DFT results

DFT (r2SCAN) run on Ca5CuZn4 (space group P4/mmm) finished: unit-cell volume = 239.2 Å³, number of atoms in the cell = 10, volume per atom = 23.92 Å³
SCAN run on YHfAg4 (space group Cmmm) finished: unit cell volume = 231.9 Å³, number of atoms in the cell = 12
DFT (PBEsol) run on ordered In0.25Al0.75As0.75Sb0.25 (space group Ima2) finished: unit cell volume = 821.0 Å³, number of atoms in the cell = 32
r2SCAN+rVV10 run on GaAlTe2 (space group P-1) finished: cell volume V = 743.8 Å³, number of formula units Z = 6, volume per atom = 30.99 Å³
DFT (PBE) run on Hg2ZnTe3 (space group C2) finished: cell volume (Z = 2) = 377.3 Å³
DFT (PBEsol) run on CoCu (space group Cmmm) finished: conventional cell volume (Z = 2) = 43.81 Å³
DFT (PBE) run on Cs3LaCl6 (space group P2_1/c) finished: volume of the conventional unit cell (Z = 2) = 841.4 Å³, volume per atom = 42.07 Å³
r2SCAN+D3(BJ) run on In3GaSe3S (space group P3m1) finished: cell volume = 219.4 Å³, number of formula units Z = 1
SevenNet-0 (machine-learned potential) run on EuPbS2 (space group R-3m) finished: conventional cell volume (hexagonal axes, 12 atoms) = 322.2 Å³
LAK run on WMo (space group Cmmm) finished: volume of the conventional unit cell = 64.98 Å³, number of formula units Z = 2
PET-OMat-S+D3(BJ) (machine-learned potential) run on Si2Te3S (space group Cm) finished: unit cell volume = 370.1 Å³, number of formula units Z = 2
DFT (r2SCAN) run on SiC (space group P63/mmc) finished: unit cell volume = 33.24 Å³, number of formula units Z = 2, volume per atom = 8.311 Å³
PET-OMat-S (machine-learned potential) run on Ti5Co11 (space group P4mm) finished: cell volume = 191.2 Å³, number of formula units Z = 1
DFT (r2SCAN) run on W3Sn (space group Pm-3n) finished: cell volume = 133.5 Å³, number of formula units Z = 2
DFT (PBEsol) run on orthorhombic CrB finished: unit cell volume (8 atoms) = 65.04 Å³, volume per atom = 8.130 Å³
WC run on ScSiIO6 (space group P312) finished: conventional cell volume = 97.03 Å³, number of formula units Z = 1